Computed values

Ga$_{5}$Al$_{2}$ (space group C2/c) by r2SCAN meta-GGA => spectral extent of optical hyperbolicity 0.00 eV, mean ε2 over 800–2500 nm (interband only, no Drude term) 71
Cu$_{2}$Al (space group P-3m1) by r2SCAN meta-GGA => spectral extent of optical hyperbolicity 0.00 eV, mean ε2 over 800–2500 nm (interband only, no Drude term) 9.5
PdAu$_{5}$Bi$_{4}$ (space group I4) by r2SCAN meta-GGA => spectral extent of optical hyperbolicity 0.00 eV, mean ε2 over 800–2500 nm (interband only, no Drude term) 68
Mg3Pd2Al7 (space group R-3m) by r2SCAN meta-GGA => spectral extent of optical hyperbolicity 0.00 eV, mean ε2 over 800–2500 nm (interband only, no Drude term) 56
TbCuGe (space group P6$_{3}$mc) by r2SCAN meta-GGA => spectral extent of optical hyperbolicity 0.09 eV, mean ε2 over 800–2500 nm (interband only, no Drude term) 24
Ca3Pd5Ga2 (space group P4/mbm) by r2SCAN meta-GGA => spectral extent of optical hyperbolicity 0.00 eV, mean ε2 over 800–2500 nm (interband only, no Drude term) 39
Sr2Au5Zn5 (space group Pmmm) by r2SCAN meta-GGA => spectral extent of optical hyperbolicity 0.00 eV, mean ε2 over 800–2500 nm (interband only, no Drude term) 33
Ru2GeSb (space group Pmc21) by r2SCAN meta-GGA => spectral extent of optical hyperbolicity 0.12 eV, mean ε2 over 800–2500 nm (interband only, no Drude term) 15